SnMgNa₂Te₄ [No. 121] / an optimally tuned hybrid (PBE-based, with a spin-orbit correction) / calculated excess of the least direct gap over the band gap, by the optimally tuned hybrid: 0.20 eV
PdBa₂H₄ [No. 62] / DFT (r2SCAN) / energy of formation: -0.63 eV/atom